With r2SCAN, we obtain for Ca4OCl6 [P63mc] a 2p-projected electron count per O site in the occupied bands of 5.4, a mean energy of the filled oxygen 2p states measured from the valence band edge of -0.31 eV, a 3p-projected electron count per Cl site in the occupied bands of 5.8 and a mean energy of the filled chlorine 3p states measured from the valence band edge of -1.74 eV.